{"compound": "monoclinic BaAu2Sb2", "space_group": "P21/m, #11", "method": "r²SCAN+rVV10", "net moment [μB/formula unit]": 0.00}
{"compound": "rhombohedral FrCrSe2", "space_group": "R-3m, #166", "method": "MS2", "remark": "another spin order may be lower", "net moment [μB/formula unit]": 3.00}
{"compound": "rhombohedral Mn3Cr3Fe5Si5", "space_group": "R3m, #160", "method": "r2SCAN", "remark": "doubtful; another spin order may be lower", "magnetic moment per formula unit [μB]": 3.03}
{"compound": "cubic Sc2FeSi", "space_group": "F-43m, #216", "method": "r²SCAN+rVV10", "magnetic moment [μB/formula unit]": 0.00}
{"compound": "In2Ru2O7", "space_group": "Fd-3m", "method": "r2SCAN", "remark": "the magnetic order is undecided", "magnetic moment per formula unit [μB]": 0.00}
{"compound": "monoclinic Hf8ON2", "space_group": "C2/m, #12", "method": "r2SCAN", "total magnetic moment [μB/formula unit]": 0.00}
{"compound": "Pd25Ge9", "space_group": "P-3", "method": "r2SCAN", "net moment [μB per formula unit]": 0.00}
{"compound": "orthorhombic Li13Ag3", "space_group": "Amm2, #38", "method": "r2SCAN", "magnetic moment per formula unit [μB]": 0.00}
{"compound": "hexagonal AgAuAl2O4", "space_group": "P-6m2, #187", "method": "r2SCAN", "net moment [μB per formula unit]": 0.00}
{"compound": "La6Ge2C", "space_group": "P21/c", "method": "r2SCAN", "magnetic moment [μB/formula unit]": 3.8}
{"compound": "monoclinic Mo3Te5", "space_group": "Pm, #6", "method": "r²SCAN+rVV10", "magnetic moment per formula unit [μB]": 0.00}
{"compound": "tetragonal HfCoPt2", "space_group": "P4/mmm, #123", "method": "WC", "remark": "other calculations of this phase find no net moment", "total spin moment [μB per formula unit]": 0.82}
{"compound": "Li2Pu2Br7", "space_group": "P-1", "method": "r²SCAN+rVV10", "total magnetic moment [μB per formula unit]": 11.0}
{"compound": "A15 Ti3Ir", "method": "LAK", "net magnetic moment per formula unit [μB]": 0.39}
{"compound": "MgAuSb", "space_group": "P63mc", "method": "r2SCAN", "total magnetic moment [μB/formula unit]": 0.00}
{"compound": "monoclinic Hf9MnO20", "space_group": "C2/m, #12", "method": "r2SCAN", "remark": "another spin order may be lower", "magnetic moment per formula unit [μB]": 3.0}
{"compound": "tetragonal Rb2CaBr2F2", "space_group": "I4/mmm, #139", "method": "r²SCAN+rVV10", "magnetic moment per formula unit [μB]": 0.00}
{"compound": "Rb2TiF5", "space_group": "Immm", "method": "LDA", "remark": "other calculations of this phase find no net moment", "magnetic moment per formula unit [μB]": 1.00}
{"compound": "ErPdAs", "space_group": "F-43m", "method": "MS-B86bl", "remark": "other calculations of this phase find no net moment", "total magnetic moment [μB/formula unit]": 2.91}
{"compound": "monoclinic Ba2CaY2C3", "space_group": "P21/m, #11", "method": "r2SCAN", "remark": "the magnetic order is undecided", "total spin moment per formula unit [μB]": 0.10}
{"compound": "tetragonal Zn2AlTaN4", "space_group": "I-42m, #121", "method": "HSE06", "total magnetic moment per formula unit [μB]": 0.00}
{"compound": "trigonal InSiTe3", "space_group": "P-31m, #162", "method": "rev-vdW-DF2", "net magnetic moment [μB per formula unit]": 0.00}
{"compound": "cubic Ca3Al", "space_group": "Fm-3m, #225", "method": "PBE", "total magnetic moment per formula unit [μB]": 0.00}
{"compound": "alpha-CoSn3", "method": "LDA", "magnetic moment [μB per formula unit]": 0.00}